First-principles data

When Sr3InGaSi2 (space group Imm2, orthorhombic) is calculated with DFT (r2SCAN), the formation enthalpy is -0.5 eV/atom.
We ran DFT (r2SCAN) on AgGeF3 (space group P2_1/c, monoclinic) and found that its formation enthalpy is -1.9 eV/atom.
We ran DFT (r2SCAN) on Ca6Pd5Sn (space group Immm, orthorhombic) and found that its formation enthalpy is -0.6 eV/atom.
We ran r²SCANh on ScAl2N3 (space group P-3m1, trigonal) and found that its formation enthalpy is -1.6 eV/atom.
When FeCu2Al4 (space group R-3m, rhombohedral) is calculated with MACE-MPA-0 (machine-learned potential), the formation enthalpy is -0.3 eV/atom.
We ran AM05 on GeSi4C5 (space group R3m, rhombohedral) (remark: doubtful: it includes the strain energy of another functional's geometry) and found that its formation enthalpy is -0.1 eV/atom.
We ran DFT (LDA) on Sn4PbSi3 (space group Amm2) (remark: doubtful: it includes the strain energy of another functional's geometry) and found that its formation enthalpy is 0.2 eV/atom.
We ran SevenNet-l3i5 (machine-learned potential) on Hf4ZnSnC2 (space group P-6m2, hexagonal) and found that its formation enthalpy is -0.7 eV/atom.